First-principles data

zinc metatitanate [R-3], ordering with R-3 symmetry, 38% of pairs unlike by PBEsol+U (remark: doubtful: it includes the strain energy of another functional's geometry) => total energy minus that of the R-3 configuration in which 25% of pairs are unlike 43.33 meV atom⁻¹